tetragonal Y$_2$Sn$_3$ in P4/m by r2SCAN meta-GGA -> 450 nm reflectance 59 %, 550 nm reflectance 59 %, 633 nm reflectance 60 %, 650 nm reflectance 60 %
orthorhombic Fe$_6$NiRh in Cmmm by r2SCAN meta-GGA -> 450 nm reflectance 53 %, 550 nm reflectance 55 %, 633 nm reflectance 57 %, 650 nm reflectance 58 %
monoclinic Pd$_8$SnBi$_2$ in C2/m by r2SCAN meta-GGA -> 450 nm reflectance 55 %, 550 nm reflectance 59 %, 633 nm reflectance 62 %, 650 nm reflectance 62 %
rhombohedral Sr$_2$Pd$_6$SnP in R-3m by r2SCAN meta-GGA -> 450 nm reflectance 47 %, 550 nm reflectance 52 %, 633 nm reflectance 53 %, 650 nm reflectance 52 %
hexagonal Hf$_6$GaAs$_2$ in P-62m by r2SCAN meta-GGA -> 450 nm reflectance 48 %, 550 nm reflectance 58 %, 633 nm reflectance 61 %, 650 nm reflectance 61 %
MgZn2-type ErRe$_2$ by r2SCAN meta-GGA -> 450 nm reflectance 55 %, 550 nm reflectance 60 %, 633 nm reflectance 66 %, 650 nm reflectance 66 %
Ba2Ag4GeBi3 in P-4m2 by r2SCAN+rVV10 -> 450 nm reflectance 42 %, 550 nm reflectance 41 %, 633 nm reflectance 38 %, 650 nm reflectance 37 %
monoclinic Y$_2$NbC$_2$ in C2/c by r2SCAN meta-GGA -> 450 nm reflectance 35 %, 550 nm reflectance 32 %, 633 nm reflectance 34 %, 650 nm reflectance 36 %